First-principles data

According to DFT-HSE06, Cu at the Ta position in a-O-Ta (28.6 at.% Ta, balance O) (remark: this method failed its lab check; a learned potential made the glass; the carrier often lies away from the defect) has a standard deviation of the thermodynamic transition level ε(0/-1) with respect to the VBM, over sites of 0.45 eV, a standard deviation of the thermodynamic transition level ε(0/-2) with respect to the VBM, over sites of 0.19 eV and a standard deviation of the thermodynamic transition level ε(0/-3) with respect to the VBM, over sites of 0.21 eV.
At the DFT-HSE06 level, Cu at the Al position in a-O-Al-Si (25 at.% Al and 12.5 at.% Si, balance O) (remark: this method failed its lab check; a learned potential made the glass; HSE06 spreads holes too much in silica) shows a standard deviation of the thermodynamic transition level ε(0/-1) with respect to the VBM, over sites of 0.41 eV and a standard deviation of the thermodynamic transition level ε(-1/-2) with respect to the VBM, over sites of 0.54 eV.
According to DFT-HSE06, Zn at the Al position in a-O-Al (40 at.% Al, balance O) (remark: this method failed its lab check; a learned potential made the glass) has a standard deviation of the thermodynamic transition level ε(0/-1) with respect to the VBM, over sites of 0.17 eV.
According to DFT-HSE06, C on O's site in amorphous Sc2O3 (remark: this method failed its lab check; a learned potential made the glass) has a standard deviation of the thermodynamic transition level ε(+1/-2) with respect to the VBM, over sites of 0.23 eV.
According to DFT-HSE06, Te at the Al position in a-O-Al-Mg (28.6 at.% Al and 14.3 at.% Mg, balance O) (remark: this method failed its lab check; a learned potential made the glass) has a standard deviation of the thermodynamic transition level ε(+3/+2) with respect to the VBM, over sites of 0.63 eV, a standard deviation of the thermodynamic transition level ε(+2/+1) with respect to the VBM, over sites of 0.24 eV, a standard deviation of the thermodynamic transition level ε(+1/0) with respect to the VBM, over sites of 0.29 eV and a standard deviation of the thermodynamic transition level ε(+3/+1) with respect to the VBM, over sites of 0.41 eV.